First-principles data

1. Zr3AuZn2 (P4/mmm, No. 123): DFT-PBEsol cell volume V (6 atoms) 109.9 Å³, volume per atom 18.32 Å³
2. SrHg2As2 (I4/mmm, No. 139): DFT-PBEsol cell volume V 244.4 Å³, number of atoms in the cell 10, volume per atom 24.44 Å³
3. ZrSnSSe3 (Cm, No. 8): DFT (LDA) cell volume V 285.8 Å³, number of atoms in the cell 12
4. Cd3Mg3S4Se2 (C2/m): DFT-r2SCAN cell volume V (24 atoms) 478.4 Å³